FeLiF₄ in C2/c / r²SCAN+U / elastic constant (C11) 105 GPa / elastic constant (C12) 28.8 GPa / elastic constant (C13) 16.7 GPa / elastic constant (C22) 47.1 GPa / elastic constant (C23) 23.9 GPa / elastic constant (C33) 80.0 GPa
Mg₂EuH₆ in P4/mmm / DFT (r2SCAN) / elastic constant (C11) 89.5 GPa / elastic constant (C12) 8.2 GPa / elastic constant (C13) 31.0 GPa / elastic constant (C33) 93.6 GPa / elastic constant (C44) 18.0 GPa / elastic constant (C66) 38.1 GPa
Ga₃Fr in I4̄m2 / DFT (r2SCAN) / elastic constant (C11) 79.7 GPa / elastic constant (C12) 7.6 GPa / elastic constant (C13) 11.3 GPa / elastic constant (C33) 88.6 GPa / elastic constant (C44) 30.0 GPa / elastic constant (C66) 17.9 GPa
TaNb5C6 in C2/m / DFT (r2SCAN) / elastic constant (C44) 249 GPa / elastic constant (C55) 245 GPa / elastic constant (C66) 215 GPa / elastic constant (C15) -44.6 GPa / elastic constant (C25) 45.1 GPa / elastic constant (C35) 0.4 GPa
YCa₃B₂₄ in Cmmm / DFT (r2SCAN) / elastic constant (C44) 228 GPa / elastic constant (C55) 45.8 GPa / elastic constant (C66) 45.5 GPa
RuNb₅ in P4/mmm / DFT (r2SCAN) / elastic constant (C11) 288 GPa / elastic constant (C12) 183 GPa / elastic constant (C13) 138 GPa / elastic constant (C33) 309 GPa / elastic constant (C44) 47.0 GPa / elastic constant (C66) 41.3 GPa
PbNi₃P₄O₁₄ in P2₁/c / r²SCAN+U / elastic constant (C46) -3.2 GPa
RbCdBr3 in Pnma / r²SCAN+rVV10 / elastic constant (C44) 12.7 GPa / elastic constant (C55) 10.1 GPa / elastic constant (C66) 16.2 GPa
SrTb2Se4 in Pnma / r²SCAN+rVV10 / elastic constant (C44) 36.7 GPa / elastic constant (C55) 21.3 GPa / elastic constant (C66) 27.4 GPa
γ''-Ni₃Nb in I4/mmm / DFT (r2SCAN) / elastic constant (C11) 316 GPa / elastic constant (C12) 200 GPa / elastic constant (C13) 176 GPa / elastic constant (C33) 333 GPa / elastic constant (C44) 123 GPa / elastic constant (C66) 120 GPa
RuNi₃Ca₂Ge₄ in P4̄m2 / DFT (r2SCAN) / elastic constant (C11) 184 GPa / elastic constant (C12) 69.2 GPa / elastic constant (C13) 89.5 GPa / elastic constant (C33) 168 GPa / elastic constant (C44) 61.0 GPa / elastic constant (C66) 60.6 GPa
Zn₇Au₂Cu₂ in C2/m / DFT (r2SCAN) / elastic constant (C46) 6.2 GPa
SnCrAsO₆ in P4₂nm / r²SCAN+U / elastic constant (C11) 295 GPa / elastic constant (C12) 193 GPa / elastic constant (C13) 148 GPa / elastic constant (C33) 501 GPa / elastic constant (C44) 120 GPa / elastic constant (C66) 229 GPa
beta-cuprous aluminum chloride / r²SCAN+rVV10 and r²SCAN / elastic constant (C44) 8.8 GPa / elastic constant (C55) 7.3 GPa / elastic constant (C66) 10.0 GPa
PdLaSi₃ in I4mm / DFT (r2SCAN) / elastic constant (C11) 174 GPa / elastic constant (C12) 80.0 GPa / elastic constant (C13) 78.6 GPa / elastic constant (C33) 187 GPa / elastic constant (C44) 70.8 GPa / elastic constant (C66) 54.5 GPa
Ti₃TeO₈ in P1 / DFT (r2SCAN) / elastic constant (C44) 19.3 GPa / elastic constant (C55) 21.3 GPa / elastic constant (C66) 15.4 GPa / elastic constant (C14) 3.7 GPa / elastic constant (C15) -2.2 GPa / elastic constant (C16) 4.5 GPa
PdIr₂Mg₃Y₂La in Amm2 / DFT (r2SCAN) / elastic constant (C11) 119 GPa / elastic constant (C12) 70.5 GPa / elastic constant (C13) 75.6 GPa / elastic constant (C22) 124 GPa / elastic constant (C23) 62.2 GPa / elastic constant (C33) 116 GPa
Cu₂SiS₃ in Fdd2 / DFT (r2SCAN) / elastic constant (C44) 50.8 GPa / elastic constant (C55) 53.0 GPa / elastic constant (C66) 24.9 GPa
AgZr₂N in Cmcm / DFT (r2SCAN) / elastic constant (C11) 277 GPa / elastic constant (C12) 62.4 GPa / elastic constant (C13) 102 GPa / elastic constant (C22) 219 GPa / elastic constant (C23) 106 GPa / elastic constant (C33) 291 GPa
PdK₂S₈O₂₆ in P1̄ / DFT (r2SCAN) / elastic constant (C24) -0.9 GPa / elastic constant (C25) -0.2 GPa / elastic constant (C26) -0.7 GPa / elastic constant (C34) 2.1 GPa / elastic constant (C35) 2.1 GPa / elastic constant (C36) 3.1 GPa
Zn₃RuY₄ in Pmmm / DFT (r2SCAN) / elastic constant (C11) 120 GPa / elastic constant (C12) 54.3 GPa / elastic constant (C13) 53.3 GPa / elastic constant (C22) 127 GPa / elastic constant (C23) 35.4 GPa / elastic constant (C33) 133 GPa
TiRh₂Ag₂S₆ in C2/m / DFT (r2SCAN) (remark: elastically unstable) / elastic constant (C11) 114 GPa / elastic constant (C12) 53.3 GPa / elastic constant (C13) 42.3 GPa / elastic constant (C22) 122 GPa / elastic constant (C23) 58.7 GPa / elastic constant (C33) 94.4 GPa
MoP₄O₁₂ in P1̄ / r²SCAN+U / elastic constant (C44) 44.8 GPa / elastic constant (C55) 44.8 GPa / elastic constant (C66) 47.2 GPa / elastic constant (C14) -7.6 GPa / elastic constant (C15) 23.2 GPa / elastic constant (C16) -24.4 GPa
VTaSi₄ in P2 / DFT (r2SCAN) / elastic constant (C11) 395 GPa / elastic constant (C12) 76.4 GPa / elastic constant (C13) 72.0 GPa / elastic constant (C22) 473 GPa / elastic constant (C23) 92.4 GPa / elastic constant (C33) 371 GPa